According to r2SCAN+rVV10, trigonal KCa4Hg2TlC16 in P3m1, trigonal has a magnetic moment per formula unit of 0.00 μB.